MgPaI6 (C2/m) by r²SCAN+rVV10 -> NN Mg–I separation 2.91 Å, NN Pa–I separation 2.99 Å
C13H14N2O3 (P-1) by r²SCAN+rVV10 -> NN H–N separation 1.02 Å, NN C–H separation 1.08 Å, NN C–N separation 1.16 Å, NN C–O separation 1.23 Å, C–C nearest-neighbor distance 1.38 Å
Bi1 Fr1 Mg1 Te3 (P21/m) by r²SCAN+rVV10 -> NN Mg–Te separation 2.78 Å, NN Bi–Te separation 2.97 Å, NN Fr–Te separation 3.90 Å
C6H16Br4CuN2 (P-1) by r²SCAN+rVV10 -> NN N–H separation 1.04 Å, NN H–C separation 1.09 Å, NN H–Br separation 2.32 Å, NN Cu–Br separation 2.38 Å
Ga2 In2 Sr3 (C2/m) by DFT (r2SCAN) -> Ga–Ga nearest-neighbor distance 2.51 Å, NN In–Ga separation 2.79 Å, NN Sr–Ga separation 3.32 Å
Ca8Sn2Ge (C2/m) by DFT (r2SCAN) -> NN Ca–Ge separation 3.09 Å, NN Ca–Sn separation 3.24 Å
TlMoOI4 (C2) by r²SCAN+U+rVV10 -> NN Mo–O separation 1.72 Å, NN Mo–I separation 2.74 Å, NN Tl–I separation 3.50 Å
BaTa2Nb2O6 (P4/mmm) by DFT (r2SCAN) -> NN Ta–O separation 2.08 Å, NN Nb–O separation 2.09 Å, NN Ba–O separation 2.87 Å
Ca8La (I4/mmm) by DFT (r2SCAN) -> Ca–Ca nearest-neighbor distance 3.82 Å, NN Ca–La separation 3.85 Å
Al1 Au1 Ba1 Ge2 (I4mm) by DFT (r2SCAN) -> NN Au–Al separation 2.58 Å, NN Au–Ge separation 2.68 Å, NN Ba–Ge separation 3.50 Å
Cr1 O4 Re1 (C2/m) by r²SCAN+U -> NN Re–O separation 1.91 Å, NN Cr–O separation 1.94 Å
Ca2ZnRhO5 (Cmc21) by DFT (r2SCAN) -> NN Zn–O separation 1.90 Å, NN Rh–O separation 1.98 Å, NN Ca–O separation 2.31 Å